crystal & space group & functional & remark & result \\
\hline
Cu2HgO4 & I41/a & r2SCAN & - & C_v(50 K) 27.3 J/(mol K); C_v(100 K) 61.6 J/(mol K); C_v(200 K) 108.5 J/(mol K); C_v(298 K) 135.1 J/(mol K); C_v(600 K) 162.4 J/(mol K); C_v(1000 K) 170.1 J/(mol K) \\
Ca2Ni5Zn5 & Pmmm & r2SCAN & - & E_hull 18 meV per atom; cohesive energy 3.16 eV atom⁻¹; electronic density of states at the Fermi level N(E_F) 0.45 per eV per atom; bare electronic specific heat coefficient γ 12.7 mJ/(mol K²); theoretical density 6.51 g cm⁻³ \\
CrIn4 & Im-3m & PBEsol+DMFT & - & Sommerfeld coefficient 2.675 mJ/(mol K²) \\
Pd3Au & Cmmm & PBEsol+DMFT & - & Sommerfeld coefficient 18.692 mJ/(mol K²) \\
NiIr3Co4 & C222 & PBEsol+DMFT & - & Sommerfeld coefficient 63.936 mJ/(mol K²) \\
BiRhS & P2_13, no. 198 & r2SCAN & - & C_v(50 K) 18.9 J/(mol K); C_v(100 K) 43.2 J/(mol K); C_v(200 K) 63.3 J/(mol K); C_v(298 K) 69.3 J/(mol K); C_v(600 K) 73.5 J/(mol K); C_v(1000 K) 74.4 J/(mol K) \\
Hf6ZnBi2 & P-62m, no. 189 & r2SCAN & - & E_hull 0.0 meV per atom; cohesive energy 5.15 eV atom⁻¹; electronic density of states at the Fermi level N(E_F) 0.40 per eV per atom; bare electronic specific heat coefficient γ 8.55 mJ/(mol K²); theoretical density 13.13 g cm⁻³; ΔE_f with SOC -0.222 eV atom⁻¹ \\
MoCoNi2 & Cmcm, no. 63 & r2SCAN & - & E_hull 71 meV per atom; cohesive energy 4.88 eV atom⁻¹; electronic density of states at the Fermi level N(E_F) 0.74 per eV per atom; bare electronic specific heat coefficient γ 6.92 mJ/(mol K²); theoretical density 9.75 g cm⁻³ \\
Mg6PdAu5 & Immm, no. 71 & r2SCAN & - & E_hull 0.0 meV per atom; cohesive energy 3.25 eV atom⁻¹; electronic density of states at the Fermi level N(E_F) 0.28 per eV per atom; bare electronic specific heat coefficient γ 7.9 mJ/(mol K²); theoretical density 9.97 g cm⁻³; ΔE_f with SOC -0.636 eV atom⁻¹ \\
Ca3Zn2In3 & Cmcm, no. 63 & r2SCAN & - & E_hull 27 meV per atom; cohesive energy 2.52 eV atom⁻¹; electronic density of states at the Fermi level N(E_F) 0.54 per eV per atom; bare electronic specific heat coefficient γ 10.16 mJ/(mol K²); theoretical density 4.84 g cm⁻³ \\
Ca3AuSn2 & P4/mmm & r2SCAN & - & E_hull 47 meV per atom; cohesive energy 3.44 eV atom⁻¹; electronic density of states at the Fermi level N(E_F) 0.44 per eV per atom; bare electronic specific heat coefficient γ 6.30 mJ/(mol K²); theoretical density 5.80 g cm⁻³; ΔE_f with SOC -0.742 eV atom⁻¹ \\
Ta3Ir4Zn & P4/mmm, no. 123 & r2SCAN & - & E_hull 66 meV per atom; cohesive energy 7.31 eV atom⁻¹; electronic density of states at the Fermi level N(E_F) 0.73 per eV per atom; bare electronic specific heat coefficient γ 13.68 mJ/(mol K²); theoretical density 18.65 g cm⁻³; ΔE_f with SOC -0.580 eV atom⁻¹ \\
Sc5Ag & P4/mmm, no. 123 & r2SCAN & - & E_hull 50 meV per atom; cohesive energy 3.88 eV atom⁻¹; electronic density of states at the Fermi level N(E_F) 0.87 per eV per atom; bare electronic specific heat coefficient γ 12.36 mJ/(mol K²); theoretical density 3.94 g cm⁻³ \\
Ta5NbC3 & P31m, no. 157 & PBEsol+DMFT & - & Sommerfeld coefficient 5.094 mJ/(mol K²) \\
amorphous Ta2O5-TiO2 (molar ratio 66.7:33.3) & - & r2SCAN+rVV10 & a learned potential made the glass & vibrational entropy at 300 K 2.38 k_B per atom; ZPE 72.4 meV per atom \\
MgZr6Zn2 & C2/m, no. 12 & r2SCAN & - & E_hull 87 meV per atom; cohesive energy 4.37 eV atom⁻¹; electronic density of states at the Fermi level N(E_F) 0.87 per eV per atom; bare electronic specific heat coefficient γ 18.36 mJ/(mol K²); theoretical density 6.19 g cm⁻³ \\